Simulation summary

r2SCAN+U run on MgCoF4 [I41md] finished: vibrational free energy (50 K) = 55 meV/atom, vibrational free energy (100 K) = 54 meV/atom, vibrational free energy (200 K) = 44 meV/atom, vibrational free energy (298 K) = 27 meV/atom, vibrational free energy (600 K) = -66 meV/atom, vibrational free energy (1000 K) = -247 meV/atom
r2SCAN meta-GGA run on hR24-WB3 finished: vibrational free energy (50 K) = 103 meV/atom, vibrational free energy (100 K) = 103 meV/atom, vibrational free energy (200 K) = 98 meV/atom, vibrational free energy (298 K) = 88 meV/atom, vibrational free energy (600 K) = 31 meV/atom, vibrational free energy (1000 K) = -95 meV/atom
r2SCAN+rVV10 run on monoclinic TlAuCl4 [C2/c] finished: vibrational free energy (50 K) = 25 meV/atom, vibrational free energy (100 K) = 17 meV/atom, vibrational free energy (200 K) = -11 meV/atom, vibrational free energy (298 K) = -51 meV/atom, vibrational free energy (600 K) = -214 meV/atom, vibrational free energy (1000 K) = -490 meV/atom
r2SCAN meta-GGA run on rhombohedral Y3BiRu4O14 [R-3m] finished: vibrational free energy (50 K) = 63 meV/atom, vibrational free energy (100 K) = 62 meV/atom, vibrational free energy (200 K) = 53 meV/atom, vibrational free energy (298 K) = 36 meV/atom, vibrational free energy (600 K) = -52 meV/atom, vibrational free energy (1000 K) = -224 meV/atom